First-principles data

We ran r2SCAN+rVV10 shifted to the HSE06 gap on orthorhombic VLi2RbS4 in Ama2 and found that its index of refraction for a-polarized light (589 nm) is 2.31, its RI at 589 nm (along b) is 2.32 and its real part of the refractive index for E ∥ c at 589 nm is 2.39. We ran r2SCAN+rVV10 shifted to the HSE06 gap on AgMg$_2$GaSe$_4$ in I-42m and found that its refractive index perpendicular to the c axis at 589 nm is 2.51 and its real part of the refractive index for E ∥ c at 589 nm is 2.46. When MgMo$_2$O$_2$(PO$_4$)$_2$ in P-1 is calculated with r2SCAN+U shifted to the HSE06 gap, the index of refraction at 589 nm for light polarized 52° from the c-axis is 2.18, the refractive index n for 589 nm light polarised nearly normal to the b–c plane is 1.89 and the n(589 nm) at 29° from the b axis is 2.07. We ran r2SCAN+U+rVV10 shifted to the HSE06 gap on TlFeBr$_5$ in P-1 and found that its real part of the refractive index at 589 nm with the electric field 40° off the a axis is 2.18, its n(589 nm) at 36° from the b axis is 2.38 and its index of refraction at 589 nm for light polarized 41° from the c-axis is 2.60. When Tl$_2$TeS$_8$ in P-1 is calculated with r2SCAN+rVV10 shifted to the HSE06 gap, the n(589 nm) at 31° from the b axis is 2.67, the real part of the refractive index at 589 nm with the electric field 55° off the a axis is 3.33 and the real part of the refractive index at 589 nm with the electric field 35° off the a axis is 3.63. We ran r2SCAN+rVV10 shifted to the HSE06 gap on Li$_2$CaPuCl$_8$ in P-1 and found that its n(589 nm) at 43° from the b axis is 1.74, its index of refraction at 589 nm for light polarized 35° from the c-axis is 1.80 and its real part of the refractive index at 589 nm with the electric field 38° off the a axis is 1.84. We ran r2SCAN shifted to the HSE06 gap on CaB$_4$Se$_7$ in Pmn2$_1$ and found that its index of refraction for a-polarized light (589 nm) is 2.75, its RI at 589 nm (along b) is 2.70 and its real part of the refractive index for E ∥ c at 589 nm is 2.74. We ran r2SCAN+rVV10 shifted to the HSE06 gap on Fr$_3$NaBr$_4$ in Cmmm and found that its index of refraction for a-polarized light (589 nm) is 1.70, its RI at 589 nm (along b) is 1.69 and its real part of the refractive index for E ∥ c at 589 nm is 1.69. We ran r2SCAN+rVV10 shifted to the HSE06 gap on C$_7$H$_{10}$N$_6$O$_8$S in P-1 and found that its real part of the refractive index at 589 nm with the electric field 23° off the a axis is 1.58, its n(589 nm) at 8° from the b axis is 2.16 and its index of refraction at 589 nm for light polarized 37° from the c-axis is 2.33. We ran r2SCAN shifted to the HSE06 gap on La$_4$CrOS$_6$ in Cm and found that its real part of the refractive index at 589 nm with the electric field 17° off the a axis is 2.57, its RI at 589 nm (along b) is 2.57 and its index of refraction at 589 nm for light polarized 15° from the c-axis is 2.64. When LiCaP$_3$O$_9$ in P-1 is calculated with r2SCAN shifted to the HSE06 gap, the real part of the refractive index at 589 nm with the electric field 28° off the a axis is 1.59, the index of refraction at 589 nm for light polarized 40° from the c-axis is 1.61 and the n(589 nm) at 42° from the b axis is 1.62. We ran r2SCAN+rVV10 shifted to the HSE06 gap on RbRu(NH$_3$)$_6$(ClO$_4$)$_2$Cl$_2$ in R-3 and found that its refractive index perpendicular to the c axis at 589 nm is 1.63 and its real part of the refractive index for E ∥ c at 589 nm is 1.62. When CaSc$_2$Te$_4$ in P2/m is calculated with r2SCAN+rVV10 shifted to the HSE06 gap, the 589 nm index of refraction with vibration direction nearly normal to (001) is 3.30, the RI at 589 nm (along b) is 3.94 and the real part of the refractive index at 589 nm with the electric field 6° off the a axis is 4.28. When CsCmTe$_4$ in P4/nbm is calculated with r2SCAN+rVV10 shifted to the HSE06 gap, the refractive index perpendicular to the c axis at 589 nm is 4.25 and the real part of the refractive index for E ∥ c at 589 nm is 2.56. When C$_4$H$_{10}$N$_2$O$_{10}$Zn in C2/c is calculated with r2SCAN+rVV10 shifted to the HSE06 gap, the RI at 589 nm (along b) is 1.57, the real part of the refractive index at 589 nm with the electric field 20° off the a axis is 1.62 and the index of refraction at 589 nm for light polarized 19° from the c-axis is 1.68. We ran r2SCAN+rVV10 shifted to the HSE06 gap on Cs$_2$ReIBr$_5$ in I4mm and found that its refractive index perpendicular to the c axis at 589 nm is 2.08 and its real part of the refractive index for E ∥ c at 589 nm is 2.18.